Simulation summary

PET-OMat-S (machine-learned potential) predicts that AuCuPb4Sn4 (space group C2) has a unit cell volume (Z = 2) of 551.2 Å³. r2SCAN+rVV10 gives CsSb2 (space group C2/m) a cell volume (12 atoms) of 476.4 Å³ and a volume per atom of 39.70 Å³. r2SCAN+rVV10 gives PtI2 (space group P41212) a conventional cell volume of 389.5 Å³, a number of formula units Z of 4 and a volume per atom of 32.46 Å³. GGA-PBEsol predicts that Ti4O5 (space group I4/m) has a conventional cell volume (18 atoms) of 176.6 Å³. GGA-PBE gives SrN2 (space group I4/mmm) a cell volume V (6 atoms) of 93.00 Å³. r²SCAN predicts that BaGeC (space group R-3m) has a volume of the unit cell (hexagonal axes, 18 atoms) of 464.6 Å³. TM gives VPd2Au (space group P4/mmm) a unit-cell volume of 59.40 Å³, a number of formula units Z of 1 and a volume per atom of 14.85 Å³. vdW-DF3-opt2 gives orthorhombic zinc silicon nitride a volume of the unit cell of 166.1 Å³ and a number of atoms in the cell of 16. r²SCAN predicts that zinc sulfate (ZnSO4) (space group F-43m) has a unit cell volume of 472.6 Å³ and a number of atoms in the cell of 24. r²SCAN predicts that V3Se (space group Pm-3n) has a unit cell volume of 104.3 Å³, a number of atoms in the cell of 8 and a volume per atom of 13.03 Å³. r²SCAN gives Hf2Ti3Sn5O15 (space group Pmm2) a unit-cell volume of 338.5 Å³ and a number of formula units Z of 1. GGA-PBEsol gives BaPt3 (space group R-3m) a unit cell volume (hexagonal axes, Z = 3) of 288.4 Å³. GGA-PBEsol predicts that Ga2SbBi (space group I-42d) has a cell volume V of 481.1 Å³ and a number of atoms in the cell of 16. EAM (force field) predicts that CuNiAl3 (space group P3m1) has a unit-cell volume (5 atoms) of 79.31 Å³ and a volume per atom of 15.86 Å³. r²SCAN predicts that Ti2NbGe6 (space group C222) has a conventional cell volume of 286.1 Å³ and a number of atoms in the cell of 18. r2SCAN+rVV10 gives TaRuAl (space group Imma) a unit cell volume of 181.1 Å³, a number of formula units Z of 4 and a volume per atom of 15.09 Å³.